When Hf5Si3 (P63/mcm) is measured, the formation enthalpy is -559 kJ/mol (298 K). At the r2SCAN level, Hf₅Si₃ in I4/mcm shows an enthalpy of formation of -0.74 eV atom⁻¹.